Calculated properties

Crystal, Space group, System, Functional, Result, measured
tetragonal scandium iron copper carbide Sc2FeCuC, #123, -, DFT (r2SCAN), energy above the convex hull 78 meV per atom; atomisation energy per atom 5.17 eV/atom; N(EF) 0.35 per eV per atom; bare Sommerfeld coefficient 4.10 mJ/(mol K²); ρ 4.90 g/cm³, -
cubic intermetallic PdBi2, #225, -, r2SCAN+rVV10, energy above the convex hull 0.0 meV per atom; atomisation energy per atom 3.40 eV/atom; N(EF) 0.34 per eV per atom; bare Sommerfeld coefficient 2.40 mJ/(mol K²); ρ 11.22 g/cm³; formation energy per atom including spin-orbit coupling -0.167 eV/atom, "PdBi2 (froodite, C2/m): density 11.5 g/cm³ (synthetic, measured); PdBi2 (β, I4/mmm): Sommerfeld coefficient 7.56 mJ/(mol K²) (single crystal, specific heat)"
Ca10LaPd10F63, P3, -, "a learned potential, harmonic, at constant volume, without any electrons' part, on a structure that the potential relaxed and DFT didn't", "constant-volume heat capacity CV at 298 K (MLIP, harmonic approximation) 1697 J/(mol K)", -
tetragonal yttrium tantalum germanide YTaGe, #129, -, "r2SCAN, harmonic", "ω_upper/ω_lower of the lowest phonon gap (r2SCAN, 1 if none) 1; r2SCAN zero-point vibrational energy 28.9 meV per atom; vibrational contribution to the entropy at 298 K using the r²SCAN functional 102.3 J/(mol K)", -
monoclinic intermetallic La5Sn4, #12, -, DFT (r2SCAN), energy above the convex hull 66 meV per atom; atomisation energy per atom 4.50 eV/atom; N(EF) 0.58 per eV per atom; bare Sommerfeld coefficient 12.33 mJ/(mol K²); ρ 6.54 g/cm³; formation energy per atom including spin-orbit coupling -0.866 eV/atom, -
monoclinic CsNa2Be6(BO3)5, #5, -, DFT (r2SCAN), entropy of lattice vibrations at 50 K 41 J/(mol K); entropy of lattice vibrations at 100 K 113 J/(mol K); entropy of lattice vibrations at 200 K 264 J/(mol K); entropy of lattice vibrations at 298 K 403 J/(mol K); entropy of lattice vibrations at 600 K 757 J/(mol K); entropy of lattice vibrations at 1000 K 1079 J/(mol K), -
tetragonal intermetallic Co3CuAl2, #99, +3% equibiaxial strain in (001), PBEsol+DMFT, electronic specific heat coefficient 47.802 mJ/(mol K²), -
Pt2MnGe, Cmcm, -, DFT (r2SCAN), energy above the convex hull 79 meV per atom; atomisation energy per atom 5.15 eV/atom; N(EF) 0.25 per eV per atom; bare Sommerfeld coefficient 2.40 mJ/(mol K²); ρ 13.74 g/cm³; formation energy per atom including spin-orbit coupling -0.505 eV/atom, -
orthorhombic intermetallic IrCo3Ni, #44, -, PBEsol+DMFT, electronic specific heat coefficient 52.70 mJ/(mol K²), -
monoclinic gold tantalum oxide AuTaO4, #14, -, "PET-MAD, harmonic, at constant volume, on a structure that the potential relaxed and DFT didn't", "constant-volume heat capacity CV at 298 K (MLIP, harmonic approximation) 114.6 J/(mol K)", -
CrB-type scandium monosilicide (ScSi), -, -, DFT (r2SCAN), Cv(50 K) 4.4 J/(mol K); Cv(100 K) 19.6 J/(mol K); Cv(200 K) 37.6 J/(mol K); Cv(298 K) 43.6 J/(mol K); Cv(600 K) 48.2 J/(mol K); Cv(1000 K) 49.2 J/(mol K), -
Ti5Sb3P, P63/mcm, -, DFT (r2SCAN), energy above the convex hull 50 meV per atom; atomisation energy per atom 4.57 eV/atom; N(EF) 0.70 per eV per atom; bare Sommerfeld coefficient 14.94 mJ/(mol K²); ρ 6.66 g/cm³; formation energy per atom including spin-orbit coupling -0.743 eV/atom, -
cubic Y2GeSe4, #227, -, r2SCAN+rVV10, entropy of lattice vibrations at 50 K 41.3 J/(mol K); entropy of lattice vibrations at 100 K 111.3 J/(mol K); entropy of lattice vibrations at 200 K 213.5 J/(mol K); entropy of lattice vibrations at 298 K 279.3 J/(mol K); entropy of lattice vibrations at 600 K 399.0 J/(mol K); entropy of lattice vibrations at 1000 K 487.9 J/(mol K), -
monoclinic copper germanate (CuGeO3), #12, -, r2SCAN+rVV10, entropy of lattice vibrations at 50 K 6.0 J/(mol K); entropy of lattice vibrations at 100 K 23.0 J/(mol K); entropy of lattice vibrations at 200 K 60.0 J/(mol K); entropy of lattice vibrations at 298 K 92.5 J/(mol K); entropy of lattice vibrations at 600 K 165.0 J/(mol K); entropy of lattice vibrations at 1000 K 225.0 J/(mol K), -
orthorhombic gallium aluminum nitride GaAl3N4, #31, -, DFT (r2SCAN), entropy of lattice vibrations at 50 K 1.6 J/(mol K); entropy of lattice vibrations at 100 K 12.8 J/(mol K); entropy of lattice vibrations at 200 K 49.6 J/(mol K); entropy of lattice vibrations at 298 K 91.2 J/(mol K); entropy of lattice vibrations at 600 K 197.6 J/(mol K); entropy of lattice vibrations at 1000 K 291.2 J/(mol K), -
cubic scandium indium oxide Sc6In2O, #225, -, DFT (r2SCAN), energy above the convex hull 24 meV per atom; atomisation energy per atom 4.58 eV/atom; N(EF) 0.72 per eV per atom; bare Sommerfeld coefficient 15.30 mJ/(mol K²); ρ 4.73 g/cm³, -